Simulation summary

When electrons in KBS2 [R-3c] is calculated with r²SCAN+SOC, the maximum PF/τ at 300 K is 14 ×10¹⁰ W/(m K² s), the maximum PF/τ at 600 K is 17 ×10¹⁰ W/(m K² s) and the maximum PF/τ at 900 K is 17 ×10¹⁰ W/(m K² s). When n-type carriers in monoclinic Cu$_{2}$HgSiTe$_{3}$Se [Cm] is calculated with HSE06+SOC, the (PF/τ)_max (300 K, abs(S) ≥ 100 μV/K) is 2.1 ×10¹⁰ W/(m K² s), the (PF/τ)_max (600 K, abs(S) ≥ 100 μV/K) is 8.4 ×10¹⁰ W/(m K² s) and the (PF/τ)_max (900 K, abs(S) ≥ 100 μV/K) is 20 ×10¹⁰ W/(m K² s). When holes in SrAg2MgF6 [P21/c] is calculated with r²SCAN+SOC (remark: The holes are so heavy that they may hop rather than move in bands, which the calculation assumes), the maximum PF/τ at 300 K is 6.7 ×10¹⁰ W/(m K² s), the maximum PF/τ at 600 K is 5.5 ×10¹⁰ W/(m K² s) and the maximum PF/τ at 900 K is 4.5 ×10¹⁰ W/(m K² s). When electrons in ZnTe [P6422] is calculated with HSE06+SOC, the maximum PF/τ at 300 K is 6.7 ×10¹⁰ W/(m K² s), the maximum PF/τ at 600 K is 27 ×10¹⁰ W/(m K² s) and the maximum PF/τ at 900 K is 54 ×10¹⁰ W/(m K² s). When holes in orthorhombic BaNb$_{2}$O$_{4}$ [Pbcm] is calculated with HSE06+SOC, the maximum PF/τ at 300 K is 3.1 ×10¹⁰ W/(m K² s), the maximum PF/τ at 600 K is 8.0 ×10¹⁰ W/(m K² s) and the maximum PF/τ at 900 K is 15 ×10¹⁰ W/(m K² s). When holes in monoclinic Ca$_{3}$AsP [P2$_{1}$/c] is calculated with r²SCAN+SOC (remark: The undoped crystal's own electrons and holes change the coefficient by 10 μV/K or more up to 10¹⁸ per cm³ at 900 K, and the second set's often at heavier doping and lower temperature too. Those values hang on the gap, and on giving electrons and holes the same relaxation time. r2SCAN usually makes a gap too narrow. HSE06 gives these bands a gap of 1.48 eV), the (PF/τ)_max (300 K, abs(S) ≥ 100 μV/K) is 7.5 ×10¹⁰ W/(m K² s). We ran HSE06+SOC on holes in tetragonal Ag$_{2}$InGaS$_{4}$ [I$\bar{4}$] and found that its maximum PF/τ at 300 K is 13 ×10¹⁰ W/(m K² s), its maximum PF/τ at 600 K is 35 ×10¹⁰ W/(m K² s) and its maximum PF/τ at 900 K is 50 ×10¹⁰ W/(m K² s). When electrons in La4O4Se2S [Amm2] is calculated with r²SCAN+SOC, the maximum PF/τ at 300 K is 14 ×10¹⁰ W/(m K² s), the maximum PF/τ at 600 K is 39 ×10¹⁰ W/(m K² s) and the maximum PF/τ at 900 K is 62 ×10¹⁰ W/(m K² s). We ran r²SCAN+SOC on n-type carriers in hexagonal Ba$_{4}$Zn$_{3}$F$_{14}$ [P$\bar{6}$2m] and found that its maximum PF/τ at 300 K is 3.2 ×10¹⁰ W/(m K² s), its maximum PF/τ at 600 K is 8.6 ×10¹⁰ W/(m K² s) and its maximum PF/τ at 900 K is 15 ×10¹⁰ W/(m K² s). We ran HSE06+SOC on electrons in Heusler Ru2TiSn [Fm-3m] and found that its maximum PF/τ at 300 K is 46 ×10¹⁰ W/(m K² s), its maximum PF/τ at 600 K is 86 ×10¹⁰ W/(m K² s) and its maximum PF/τ at 900 K is 110 ×10¹⁰ W/(m K² s). We ran HSE06+SOC on n-type carriers in rhombohedral Ba$_{3}$Sc$_{4}$O$_{9}$ [R$\bar{3}$m] and found that its maximum PF/τ at 300 K is 17 ×10¹⁰ W/(m K² s), its maximum PF/τ at 600 K is 25 ×10¹⁰ W/(m K² s) and its maximum PF/τ at 900 K is 28 ×10¹⁰ W/(m K² s). We ran HSE06+SOC on holes in rhombohedral ZnSnSbAs [R3m] and found that its maximum PF/τ at 300 K is 4.4 ×10¹⁰ W/(m K² s), its maximum PF/τ at 600 K is 16 ×10¹⁰ W/(m K² s) and its maximum PF/τ at 900 K is 31 ×10¹⁰ W/(m K² s). When holes in Al2SiTe [I-42d] is calculated with HSE06+SOC, the (PF/τ)_max (300 K, abs(S) ≥ 100 μV/K) is 9.5 ×10¹⁰ W/(m K² s) and the (PF/τ)_max (600 K, abs(S) ≥ 100 μV/K) is 36 ×10¹⁰ W/(m K² s). We ran HSE06+SOC on holes in orthorhombic TiAsTe [Immm] and found that its maximum PF/τ at 300 K is 2.3 ×10¹⁰ W/(m K² s), its maximum PF/τ at 600 K is 10 ×10¹⁰ W/(m K² s) and its maximum PF/τ at 900 K is 18 ×10¹⁰ W/(m K² s). When holes in orthorhombic PbZrF$_{6}$ (lead hexafluorozirconate) [Cmme] is calculated with HSE06+SOC, the maximum PF/τ at 300 K is 14 ×10¹⁰ W/(m K² s), the maximum PF/τ at 600 K is 35 ×10¹⁰ W/(m K² s) and the maximum PF/τ at 900 K is 45 ×10¹⁰ W/(m K² s). When n-type carriers in tetragonal KSn$_{2}$Cl$_{5}$ [I4/mcm] is calculated with r²SCAN+SOC, the maximum PF/τ at 300 K is 10 ×10¹⁰ W/(m K² s), the maximum PF/τ at 600 K is 27 ×10¹⁰ W/(m K² s) and the maximum PF/τ at 900 K is 42 ×10¹⁰ W/(m K² s). When holes in orthorhombic Ag$_{2}$CdSiTe$_{2}$Se$_{2}$ [Fmm2] is calculated with r²SCAN+SOC (remark: The undoped crystal's own electrons and holes change the coefficient by 10 μV/K or more up to 10¹⁸ per cm³ at 600 K and up to 10¹⁹ at 900 K, and the second set's often at heavier doping and lower temperature too. Those values, of which some even have their sign reversed, hang on the gap, and on giving electrons and holes the same relaxation time. r2SCAN usually makes a gap too narrow. HSE06 gives these bands a gap of 0.91 eV), the (PF/τ)_max (300 K, abs(S) ≥ 100 μV/K) is 15 ×10¹⁰ W/(m K² s). We ran r²SCAN+SOC on p-type transport in triclinic KZnB3O6 [P-1] and found that its maximum PF/τ at 300 K is 12 ×10¹⁰ W/(m K² s), its maximum PF/τ at 600 K is 17 ×10¹⁰ W/(m K² s) and its maximum PF/τ at 900 K is 17 ×10¹⁰ W/(m K² s). We ran r²SCAN+SOC on n-type carriers in wurtzite-stannite copper zinc germanium sulfide (remark: The undoped crystal's own electrons and holes change the coefficient by 10 μV/K or more up to 10¹⁸ per cm³ at 900 K, and the second set's often at heavier doping and lower temperature too. Those values hang on the gap, and on giving electrons and holes the same relaxation time. r2SCAN usually makes a gap too narrow. HSE06 gives these bands a gap of 1.77 eV) and found that its (PF/τ)_max (300 K, abs(S) ≥ 100 μV/K) is 1.7 ×10¹⁰ W/(m K² s) and its (PF/τ)_max (600 K, abs(S) ≥ 100 μV/K) is 20 ×10¹⁰ W/(m K² s). When n-type carriers in hexagonal CaMgGe [P$\bar{6}$2m] is calculated with HSE06+SOC, the (PF/τ)_max (300 K, abs(S) ≥ 100 μV/K) is 1.8 ×10¹⁰ W/(m K² s). We ran HSE06+SOC on n-type carriers in tetragonal ZnGaAlSe$_{4}$ [I$\bar{4}$] and found that its (PF/τ)_max (300 K, abs(S) ≥ 100 μV/K) is 1.8 ×10¹⁰ W/(m K² s), its (PF/τ)_max (600 K, abs(S) ≥ 100 μV/K) is 7.0 ×10¹⁰ W/(m K² s) and its (PF/τ)_max (900 K, abs(S) ≥ 100 μV/K) is 26 ×10¹⁰ W/(m K² s). We ran HSE06+SOC on holes in Cu2InGaS4 [I-42m] and found that its maximum PF/τ at 300 K is 16 ×10¹⁰ W/(m K² s), its maximum PF/τ at 600 K is 45 ×10¹⁰ W/(m K² s) and its maximum PF/τ at 900 K is 78 ×10¹⁰ W/(m K² s). We ran HSE06+SOC on holes in SnWO4 [Pnna] and found that its maximum PF/τ at 300 K is 16 ×10¹⁰ W/(m K² s), its maximum PF/τ at 600 K is 32 ×10¹⁰ W/(m K² s) and its maximum PF/τ at 900 K is 41 ×10¹⁰ W/(m K² s). When holes in orthorhombic Rb$_{2}$Pd(NO$_{2}$)$_{2}$Cl$_{2}$ [Cmce] is calculated with r²SCAN+SOC, the maximum PF/τ at 300 K is 14 ×10¹⁰ W/(m K² s), the maximum PF/τ at 600 K is 27 ×10¹⁰ W/(m K² s) and the maximum PF/τ at 900 K is 34 ×10¹⁰ W/(m K² s). When electrons in Ag2InF5 [Cmcm] is calculated with HSE06+SOC, the maximum PF/τ at 300 K is 3.1 ×10¹⁰ W/(m K² s), the maximum PF/τ at 600 K is 8.7 ×10¹⁰ W/(m K² s) and the maximum PF/τ at 900 K is 16 ×10¹⁰ W/(m K² s). When holes in Ba2(NO3)(OH)3 [P-62m] is calculated with r²SCAN+SOC, the maximum PF/τ at 300 K is 13 ×10¹⁰ W/(m K² s), the maximum PF/τ at 600 K is 28 ×10¹⁰ W/(m K² s) and the maximum PF/τ at 900 K is 35 ×10¹⁰ W/(m K² s). When holes in orthorhombic SnO (tin monoxide) [Pbcm] is calculated with r²SCAN+SOC, the maximum PF/τ at 300 K is 23 ×10¹⁰ W/(m K² s), the maximum PF/τ at 600 K is 51 ×10¹⁰ W/(m K² s) and the maximum PF/τ at 900 K is 72 ×10¹⁰ W/(m K² s). When n-type carriers in rhombohedral BaTi$_{4}$(PO$_{4}$)$_{6}$ [R$\bar{3}$] is calculated with HSE06+SOC (remark: The electrons are so heavy that they may hop rather than move in bands, which the calculation assumes), the maximum PF/τ at 300 K is 2.8 ×10¹⁰ W/(m K² s), the maximum PF/τ at 600 K is 3.4 ×10¹⁰ W/(m K² s) and the maximum PF/τ at 900 K is 3.5 ×10¹⁰ W/(m K² s). When holes in CuScSeS [C2/m] is calculated with HSE06+SOC, the (PF/τ)_max (300 K, abs(S) ≥ 100 μV/K) is 3.1 ×10¹⁰ W/(m K² s) and the (PF/τ)_max (600 K, abs(S) ≥ 100 μV/K) is 30 ×10¹⁰ W/(m K² s). We ran HSE06+SOC on n-type carriers in orthorhombic Ca$_{2}$BN$_{2}$F [Pnma] and found that its maximum PF/τ at 300 K is 8.8 ×10¹⁰ W/(m K² s), its maximum PF/τ at 600 K is 28 ×10¹⁰ W/(m K² s) and its maximum PF/τ at 900 K is 46 ×10¹⁰ W/(m K² s). When n-type carriers in tetragonal Sr$_{3}$BN$_{3}$ [P4/mmm] is calculated with r²SCAN+SOC (remark: The undoped crystal's own electrons and holes change the coefficient by 10 μV/K or more up to 10¹⁸ per cm³ at 900 K, and the second set's often at heavier doping and lower temperature too. Those values hang on the gap, and on giving electrons and holes the same relaxation time. r2SCAN usually makes a gap too narrow. HSE06 gives these bands a gap of 1.30 eV), the (PF/τ)_max (600 K, abs(S) ≥ 100 μV/K) is 7.1 ×10¹⁰ W/(m K² s). When holes in trigonal RbGeIO$_{6}$ [P312] is calculated with HSE06+SOC (remark: The holes are so heavy that they may hop rather than move in bands, which the calculation assumes), the maximum PF/τ at 300 K is 11 ×10¹⁰ W/(m K² s), the maximum PF/τ at 600 K is 9.7 ×10¹⁰ W/(m K² s) and the maximum PF/τ at 900 K is 8.9 ×10¹⁰ W/(m K² s).